Simulation summary

SrLaMnTiO6 [P1, No. 1]; r2SCAN+U shifted to the HSE06 gap; refractive index at 589 nm (at 42° from a): 2.29; refractive index at 589 nm (at 29° from c): 2.30; refractive index at 589 nm (at 45° from b): 2.33
Pb2TeS [R-3m]; r2SCAN+rVV10 shifted to the HSE06 gap; refractive index at 589 nm (across c): 6.16; refractive index at 589 nm (along c): 5.73
C10H14CuIS2 [C2/m, No. 12]; r2SCAN+rVV10 shifted to the HSE06 gap; refractive index at 589 nm (at 28° from a): 1.78; refractive index at 589 nm (at 45° from c): 1.89; refractive index at 589 nm (along b): 1.97
Na2CaF4 [I41/amd]; r2SCAN shifted to the HSE06 gap; refractive index at 589 nm (across c): 1.40; refractive index at 589 nm (along c): 1.39